r2SCAN+rVV10 predicts that Cs$_3$GeCl$_7$ (space group No. 127) has a volume of 31.3 A^3/atom.